r2SCAN predicts that tetragonal YbAg2Si2 in I4/mmm, tetragonal has a formation energy of -0.35 eV per atom.

r2SCAN gives NaInSn2Sb4 in I-4 a formation energy of -0.09 eV per atom.